crystal, space group, functional, result
scheelite-type europium(II) tungstate, -, BLYP, cell volume (Z = 4) 365.3 Å³; volume per atom 15.22 Å³
rhombohedral K4ZnAsP, R3m, DFT-PBEsol, unit cell volume (hexagonal axes) 721.0 Å³; number of atoms in the cell 21
rhombohedral InScGaAlSe6, R3, DFT-PBEsol, "cell volume (hexagonal axes, Z = 3) 680.0 Å³"
orthorhombic perovskite strontium molybdate(IV), Imma, DFT-HSE06, cell volume V (Z = 4) 246.8 Å³
tetragonal Ge3C, P-4m2, DFT-PBE, volume of the unit cell 70.38 Å³; number of formula units Z 1
rhombohedral In2Al3As4Sb, R3m, DFT-HSE06, volume of the unit cell (hexagonal axes) 790.6 Å³; number of atoms in the cell 30; volume per atom 26.35 Å³
orthorhombic ZrNbAl2Ga2, Imm2, DFT-HSE06, unit cell volume (Z = 2) 195.3 Å³
CeGe7O16, C2, DFT-HSE06, volume of the conventional unit cell 840.0 Å³; number of formula units Z 2